Calculated properties

Within DFT-r2SCAN, a TiAl3-type VPt$_3$(101) slab (half a layer of V termination above Pt) is found to have an outward relaxation of surface V atoms relative to the slab center of -0.35 angstrom.